Simulation summary

Within r²SCAN with HSE06 band edges, H in an interstitial position (Hᵢ) in stannite GaZn₂CuS₄ is found to have an ε(+1/−1) − Ev of 1.62 eV and an Ec − ε(+1/−1) of 1.00 eV.

Rh3Te4 in Fd-3m was studied in DFT (r2SCAN), where its formation energy equals -0.41 eV atom⁻¹.

Within DFT (r2SCAN), Ca6N3HI2 in P-3m1 is found to have an average Ca Bader charge of 1.43 e, an average N Bader charge of -2.04 e, an average H Bader charge of -0.82 e and an average I Bader charge of -0.82 e.

amorphous ScYO3 on GaAs was studied in DFT (r2SCAN) (remark: a learned potential made the glass; this method failed its lab check), where its dielectric layer mass density equals 4.396 g/cm³ and its high-frequency dielectric constant of the insulator equals 3.976.

Within r²SCAN+U, Co₃Na₂Cl₈ in #166 is found to have a formation energy of -1.37 eV atom⁻¹.

C₁₇H₁₂N₂O in #2 was studied in r²SCAN+rVV10 shifted to the HSE06 gap, where its n(589 nm) at 9° from the a axis equals 1.59, its principal refractive index at 589 nm (43° from b) equals 2.01 and its refractive index at 589 nm at 27° to the c axis equals 2.46.

Within PET-OMat-S (machine-learned potential), Ni₅FeAs in #123 is found to have a formation energy of -0.11 eV atom⁻¹.

Within DFT (r2SCAN), SnCuTb₃S₇ in #173 (remark: without LO-TO splitting) is found to have a highest optical phonon frequency at Γ of 388 1/cm.

Within PBE0, Cu at the Sn position (Cu_Sn) in LN-type SnZnO₃ (1 in 8) is found to have a calculated energy separation between the highest filled and lowest empty states of 0.000 eV, a M_tot per cell of 1 μB and a max. atomic spin moment ms of 1.093 μB.

The (10-1) surface of TiNb2C2 in C2/c was studied in the study of adsorption in HSE06 (starting from r²SCAN's structures), where its hybrid-DFT (HSE06) adsorption energy for *O equals -2.711 eV.

Ag₁₄PdMg in #38 was studied in DFT (r2SCAN), where its shortest Ag–Ag distance equals 2.86 angstrom and its nearest-neighbour Mg–Pd distance equals 2.87 angstrom.

Within r²SCAN+rVV10, Hg₂SrRb₃Cl₉ in #164 is found to have an average Rb Bader charge of 0.90 e, an average Sr Bader charge of 1.60 e, an average Hg Bader charge of 0.97 e and an average Cl Bader charge of -0.69 e.

Ge2SiS4 in P21/c was studied in r²SCAN+rVV10, where its bulk modulus B0 equals 18 GPa.

Cs₃SbS₄ in #62 was studied in r²SCAN+rVV10, where its rms displacement u_rms of S along [100] at T = 298 K equals 0.161 angstrom, its root mean square displacement (RMSD) of S along the crystallographic b axis at 298 K equals 0.177 angstrom and its rms displacement of S along c at 298 K equals 0.166 angstrom.

Cd on Ag's site in 2H-AgCoO2 in P63/mmc (in the growth that favours it most) was studied in r²SCAN with HSE06 band edges (remark: further charges may be stable), where its defect formation enthalpy with the Fermi energy at midgap equals 0.77 eV.

rock salt TbP was studied in hybrid DFT (HSE06), where its Seebeck coefficient at zero doping and 300 K with 1/τ(E) ∝ DOS(E) equals -5 μV/K, its Seebeck coefficient at zero doping and 600 K with 1/τ(E) ∝ DOS(E) equals -10 μV/K and its Seebeck coefficient at zero doping and 900 K with 1/τ(E) ∝ DOS(E) equals -14 μV/K.